Computed values

| Compound | Symmetry | Theory | Result |
|---|---|---|---|
| InIrO4 | I41md | DFT-r2SCAN | shear modulus 64.2 GPa; Young's modulus 174 GPa; Poisson ratio 0.36; density 8.72 g/cm³; hydrostatic bulk modulus 203 GPa |
| RbBC8 | Pm, No. 6 | r²SCAN+rVV10 | shear modulus 66 GPa; Young's modulus 162 GPa |
| PbFeIO6 | P312, No. 149 | DFT-r2SCAN | shear modulus 41.7 GPa; Young's modulus 110 GPa; Poisson ratio 0.32; density 6.36 g/cm³; hydrostatic bulk modulus 92.4 GPa; universal anisotropy index 1.1 |
| Nb7As4 | C2/m, No. 12 | DFT-r2SCAN | shear modulus 93.4 GPa; Young's modulus 241 GPa; Poisson ratio 0.29; density 8.41 g/cm³; hydrostatic bulk modulus 190 GPa; universal anisotropy index 0.20 |